{"compound": "amorphous AsTe (atomic ratio As:Te = 29:71)", "method": "r²SCAN+rVV10", "remark": "a learned potential made the glass", "phonon entropy at 300 K [k_B per atom]": 5.86, "zero-point energy [meV/atom]": 19.1}